With r2SCAN+rVV10, we obtain for Ga1 O1 [Pbca, orthorhombic] a volume of the conventional unit cell (Z = 8) of 225.8 Å³.
Calculations on Au3InSb [P2/m] with PET-OMat-S (machine-learned potential) yield a volume of the conventional unit cell (Z = 2) of 230.3 Å³.
Calculations on Ge2 Hf2 Mo1 [P4/mbm, tetragonal] with SG4 yield a volume of the conventional unit cell (10 atoms) of 170.3 Å³ and a volume per atom of 17.03 Å³.
Calculations on Ni1 Pt4 Zn3 [I4/mmm, tetragonal] with r2SCAN meta-GGA yield a volume of the conventional unit cell of 222.2 Å³ and a number of formula units Z of 2.
Calculations on Cu1 Ni2 O4 [Fd$\bar{3}$m, cubic] with PET-OMat-S (machine-learned potential) yield a volume of the conventional unit cell of 567.1 Å³ and a number of formula units Z of 8.
Calculations on Rh1 Si1 [P2$_{1}$/c, monoclinic] with r2SCAN+SOC yield a volume of the conventional unit cell of 105.5 Å³ and a number of formula units Z of 4.
With r2SCAN meta-GGA, we obtain for RbNa2HF2 [I-4m2] a volume of the conventional unit cell (12 atoms) of 205.1 Å³ and a volume per atom of 17.09 Å³.
With r2SCAN meta-GGA, we obtain for θ-Al$_{2}$O$_{3}$ [C2/m, monoclinic] a volume of the conventional unit cell (20 atoms) of 187.3 Å³.
Calculations on InGa2Se2 [R3m] with DFT (PBEsol) yield a volume of the conventional unit cell (hexagonal axes, Z = 3) of 333.0 Å³.
With r2SCAN+rVV10, we obtain for Fe1 H4 Mg1 O4 [P$\bar{3}$m1, trigonal] a volume of the conventional unit cell (Z = 1) of 80.00 Å³ and a volume per atom of 8.000 Å³.
Calculations on Mg2 N4 Si1 Ti1 [Pmn2$_{1}$, orthorhombic] with revTPSS yield a volume of the conventional unit cell (Z = 2) of 185.6 Å³.
Calculations on CaMg2AsP [Cmmm] with MACE-MPA-0 (machine-learned potential) yield a volume of the conventional unit cell of 456.4 Å³, a number of formula units Z of 4 and a volume per atom of 22.82 Å³.
With r2SCAN meta-GGA, we obtain for Fe2 Mn1 O4 [R$\bar{3}$, rhombohedral] a volume of the conventional unit cell (hexagonal axes) of 1746 Å³ and a number of atoms in the cell of 126.
Calculations on Ca2Zn2P3 [C2/m] with r2SCAN meta-GGA yield a volume of the conventional unit cell (Z = 4) of 555.0 Å³.
Calculations on Bi1 Cu1 O3 Sr1 [Cmcm, orthorhombic] with DFT (PBE) yield a volume of the conventional unit cell of 372.3 Å³, a number of atoms in the cell of 24 and a volume per atom of 15.51 Å³.
With r2SCAN+rVV10, we obtain for In1 K11 O16 P4 [P1, triclinic] a volume of the conventional unit cell of 527.7 Å³ and a number of atoms in the cell of 32.
With DFT (PBEsol), we obtain for Be2 Cd1 Hg1 Se4 [I$\bar{4}$2m, tetragonal] a volume of the conventional unit cell of 354.4 Å³ and a number of atoms in the cell of 16.
With MACE-MPA-0 (machine-learned potential), we obtain for Ge1 H1 Na1 [P2$_{1}$/m, monoclinic] a volume of the conventional unit cell (6 atoms) of 107.4 Å³.
With LDA+U, we obtain for Na2 O3 Pd1 [C2/m, monoclinic] a volume of the conventional unit cell of 255.1 Å³, a number of formula units Z of 4 and a volume per atom of 10.63 Å³.
Calculations on Sb1 Se1 Y2 [R$\bar{3}$m, rhombohedral] with r2SCAN meta-GGA yield a volume of the conventional unit cell (hexagonal axes) of 322.6 Å³ and a number of formula units Z of 3.
With DFT (PBE), we obtain for Ni2GeSi [Pmm2] a volume of the conventional unit cell of 50.22 Å³ and a number of atoms in the cell of 4.
With GFN1-xTB (tight binding), we obtain for Si1 Sn1 [P$\bar{3}$m1, trigonal] a volume of the conventional unit cell of 323.6 Å³ and a number of atoms in the cell of 12.
Calculations on Cs1 Ga1 Se2 [C2/c, monoclinic] with optB88-vdW yield a volume of the conventional unit cell of 542.3 Å³ and a number of formula units Z of 4.
Calculations on K3 P1 [P6$_{3}$/mmc, hexagonal] with DFT-LDA yield a volume of the conventional unit cell of 257.6 Å³ and a number of atoms in the cell of 8.